Calculated properties

Task: estimate the r2SCAN+rVV10 result for Hg₂InSe in No. 12.
Answer: nearest neighbours (In–Se) 2.66 Å, nearest neighbours (Hg–In) 2.72 Å and nearest neighbours (Hg–Hg) 3.15 Å

Q: What does DFT-r2SCAN give for CaAg2 in Imma?
A: The nearest neighbours (Ag–Ag) is 2.74 Å and the nearest neighbours (Ca–Ag) is 3.22 Å.

Task: estimate the DFT-r2SCAN result for Ba₂Sr₃Ga₅Sn in No. 187.
Answer: unscreened plasma energy of free electrons 2.26 eV, least unscreened plasma energy over polarisations 1.47 eV, lowest plasmon 10.77 eV, sunlight absorbed by an opaque piece 47 %, daylight through a 10 nm film 24 % and width of hyperbolic range 0.00 eV

Q: What does r2SCAN+rVV10 shifted to the HSE06 gap give for Ag₂PtBr₈ in No. 12?
A: The refractive index at long wavelengths is 2.42, the electronic permittivity is 5.86, the refractive index at 589 nm is 3.39, the birefringence at long wavelengths is 0.814, the birefringence at 589 nm is 2.515 and the onset of direct absorption at 1 per μm is 2.02 eV.